DFT results

Formula  Method  Remark  Result  experiment
Pbcn BiVO4(010) on R-3m Sb2Te2Se(0001)  r²SCAN+rVV10  -  work per unit area to separate the interface into two free surfaces 0.322 J/m2; shortest nearest-neighbour distance across the interface 3.16 angstrom; interface dipole potential step ΔV 0.338 eV  -
Fd-3m Y2Ti2O7(100) on C2/c BiVO4(010)  r²SCAN+rVV10  -  work per unit area to separate the interface into two free surfaces 1.07 J/m2; shortest nearest-neighbour distance across the interface 2.07 angstrom; interface dipole potential step ΔV -0.296 eV  -
I41md NbAs(101)/I-4 BPO4(100) interface  r²SCAN+rVV10  this method failed a lab check: work of separation  work per unit area to separate the interface into two free surfaces 0.38 J/m2  -
Ni(001) on TiO2(101) (anatase structure)  r²SCAN+rVV10  this method failed a lab check: a work of adhesion's change between two substrates  reversible work per unit area to separate the interface into two free surfaces 1.44 J/m2; work of adhesion (limited to the metal's work of cohesion) 1.44 J/m2; wetting angle θ 120 °  Ni on TiO2: work of adhesion = 1.76 J/m² (liquid metal, sessile drop)
P63/mmc Ti2GaC(0001) on Pmc21 AlGaN2(010) [wurtzite (10-10)]  r²SCAN+rVV10  this method failed a lab check: work of separation  work per unit area to separate the interface into two free surfaces 4.10 J/m2  -
Pm-3m K3AuO(110) on R-3m RbLaS2(10-14)  r²SCAN+rVV10  -  work per unit area to separate the interface into two free surfaces 0.72 J/m2; shortest nearest-neighbour distance across the interface 2.15 angstrom; interface dipole potential step ΔV -3.36 eV  -
Fm-3m HfC(100) on Fm-3m Cu(100)  r²SCAN+rVV10  -  work per unit area to separate the interface into two free surfaces 2.34 J/m2; shortest nearest-neighbour distance across the interface 2.02 angstrom; contact potential difference -0.707 eV  -
Pt3Sn(111) deposited on MoB2(01−12)  r²SCAN+rVV10  -  reversible work per unit area to separate the interface into two free surfaces 3.51 J/m2; work of adhesion (limited to the metal's work of cohesion) 3.42 J/m2; wetting angle θ 0 °; equilibrium interfacial distance d0 1.77 angstrom  -
Fm-3m TaC(100)/P4/nmm HfSiS(001) interface  r²SCAN+rVV10  -  work per unit area to separate the interface into two free surfaces 0.776 J/m2; shortest nearest-neighbour distance across the interface 2.93 angstrom; contact potential difference -1.13 eV  -
Fm-3m Ir(111)/Fm-3m Al(111) interface  r²SCAN+rVV10  -  work per unit area to separate the interface into two free surfaces 5.84 J/m2; shortest nearest-neighbour distance across the interface 2.53 angstrom; contact potential difference 1.44 eV  -
F-43m ZnS(110) on I-42d AgAlS2(110)  r²SCAN+rVV10  -  work per unit area to separate the interface into two free surfaces 0.520 J/m2; shortest nearest-neighbour distance across the interface 2.28 angstrom; interface dipole potential step ΔV -0.640 eV  -
I-42m Cu2ZnGeSe4(001)/P63/mmc WSe2(0001) interface  r²SCAN+rVV10  -  work per unit area to separate the interface into two free surfaces 0.350 J/m2; shortest nearest-neighbour distance across the interface 2.52 angstrom; interface dipole potential step ΔV 0.444 eV  -